compound	symmetry	system	theory	remark	formation energy for E_F in the middle of the band gap [eV]
Heusler Ru2TiSn	#225	missing Ti atom (v_Ti), in the growth that favours it most	r2SCAN with HSE06 band edges	further charges may be stable	-0.12
monoclinic SbO2F	#9	O interstitial (O_i), in equilibrium with the phases into which the crystal would decompose	r2SCAN with HSE06 band edges	-	2.69
rhombohedral Ba3ZnPtO6	#167	substitutional N on the O site (N_O), in the growth that favours it most	r2SCAN with HSE06 band edges	-	3.29
Ag2Ga2SeS3	C2	Si on Ga's site, in the growth that favours it most	r2SCAN with HSE06 band edges	-	0.43